{"compound": "MgFeP₂O₇", "space_group": "No. 2", "method": "PBEsol, on the structure from r²SCAN+U, of the electrons alone, at long wavelengths", "PBEsol refractive index": 1.852}